r²SCAN predicts that V₈C₇ (space group Fm-3m) has a volume of the conventional unit cell (60 atoms) of 562.2 Å³.

r2SCAN+rVV10 predicts that KSn2S4 (space group R-3m) has a volume of the conventional unit cell (hexagonal axes, Z = 6) of 1128 Å³.

vdW-DF3-opt1 predicts that SnZn₆SiNF (space group F-43m) has a unit-cell volume (40 atoms) of 619.9 Å³ and a volume per atom of 15.50 Å³.

PBEsol predicts that Ni₅Sc₄La (space group P4/mmm) has a unit cell volume (Z = 1) of 162.2 Å³.

r2SCAN+rVV10 predicts that Zr5S9Cl2 (space group C2/m) has a unit-cell volume of 765.1 Å³ and a number of formula units Z of 2.

CHGNet 0.3.0 (machine-learned potential) predicts that luzonite-type In₀.₇₅Ga₀.₂₅As (space group P-43m) has a volume of the conventional unit cell (8 atoms) of 224.4 Å³.

rigid-ion Morse (force field) gives SnGeSi2O8 (space group Pmmm) a volume of the conventional unit cell of 113.9 Å³ and a number of formula units Z of 1.

r2SCAN+rVV10 gives ZnCaSr₂N (space group P4/mmm) a unit cell volume (Z = 1) of 132.4 Å³ and a volume per atom of 26.48 Å³.

r2SCAN+rVV10 predicts that Li2CdSe2 (space group P3m1) has a unit cell volume (5 atoms) of 104.8 Å³.

r2SCAN+SOC gives Cu₃AgRu₂ (space group Amm2) a unit cell volume of 160.6 Å³, a number of atoms in the cell of 12 and a volume per atom of 13.39 Å³.

PBE gives MoAl5 (space group R-3c) a volume of the conventional unit cell (hexagonal axes) of 558.7 Å³ and a number of atoms in the cell of 36.

r2SCAN+rVV10 gives Mg₂GeSe₃ (space group Imm2) a unit cell volume (12 atoms) of 253.3 Å³.

Stillinger-Weber (force field) predicts that ordered Cd₀.₅Hg₀.₂₅Zn₀.₂₅Se (space group P-4m2) has a cell volume (8 atoms) of 211.8 Å³.

r²SCAN predicts that AlCaNaGeO₅ (space group P2₁) has a cell volume V (Z = 2) of 209.5 Å³ and a volume per atom of 11.64 Å³.

GAM predicts that Cs2ZnSnTe3Se (space group Cm) has a conventional cell volume (Z = 2) of 665.3 Å³.

r²SCAN gives Hg₃Cs₂I₈ (space group Cm) a cell volume V of 1254 Å³, a number of formula units Z of 2 and a volume per atom of 48.25 Å³.

GFN1-xTB (tight binding) predicts that hcp elemental ruthenium (space group P6₃/mmc) has a unit cell volume of 28.11 Å³ and a number of atoms in the cell of 2.

r²SCAN predicts that Ca₄Sr₈Ba (space group I4/m) has a cell volume (Z = 2) of 1368 Å³.

r²SCAN gives La3Pt8Cu (space group R3m) a volume of the conventional unit cell (hexagonal axes, Z = 3) of 691.9 Å³.

N12 predicts that ordered TaSi₀.₅Ge₀.₅ (space group P2/m) has a conventional cell volume (4 atoms) of 63.44 Å³.

LDA gives MoHfN (space group P3m1) a unit-cell volume (Z = 1) of 39.57 Å³.

r2SCAN+rVV10 gives Y₂C₃Sb (space group P2₁/c) a volume of the conventional unit cell (Z = 8) of 869.8 Å³.

r²SCAN gives YbRbP₄O₁₂ (space group P2₁/c) a unit-cell volume (72 atoms) of 946.8 Å³.

LDA gives CuGe₃Te₄ (space group Cmmm) a unit cell volume of 377.7 Å³ and a number of formula units Z of 2.

PBE gives AlCaBO₄ (space group I-4) a unit cell volume of 167.3 Å³ and a number of atoms in the cell of 14.

r2SCAN+U predicts that Ti₁₁Ca₁₂H₂O₃₃ (space group P1) has a unit cell volume (58 atoms) of 678.0 Å³.

EAM (force field) gives Pt₃Pd₅ (space group I4/mmm) a volume of the unit cell (16 atoms) of 234.8 Å³.

PBEsol gives MgSi₉C₉ (space group P3m1) a unit-cell volume (19 atoms) of 200.8 Å³ and a volume per atom of 10.57 Å³.

r²SCAN gives In₂ScNaF₆ (space group R3m) a conventional cell volume (hexagonal axes) of 483.6 Å³ and a number of formula units Z of 3.

vdW-DF predicts that rock-salt lithium chloride has a unit cell volume of 144.9 Å³ and a number of atoms in the cell of 8.

r²SCAN gives In₄PS₈ (space group F-43m) a unit cell volume of 1181 Å³ and a number of formula units Z of 4.

SevenNet-0 (machine-learned potential) predicts that IrCs₄S₄ (space group C2/m) (remark: not the ground state; doubtful: it relaxed to a cell whose proportions differ from the given one's by over 8%) has a cell volume V of 685.8 Å³, a number of formula units Z of 2 and a volume per atom of 38.10 Å³.